First-principles data

Va(Al) in chalcopyrite AlGaP2 (in the growth that favours it most) was studied in r2SCAN with HSE06 band edges (remark: further charges may be stable), where its formation energy with Fermi level at valence band top (charge -3) equals 7.56 eV.